First-principles data

r2SCAN+rVV10 run on triclinic C10H16BrN2O2S4Sb (space group #2), recoil-free γ-ray resonance absorption by antimony-121 finished: Sb isomer shift δ (vs. InSb) = -5.71 mm/s, Sb quadrupole coupling constant = 8.24 mm/s, electric field gradient Vzz at Sb = -18.8 ×10²¹ V/m², EFG asymmetry parameter η at the Sb site = 0.07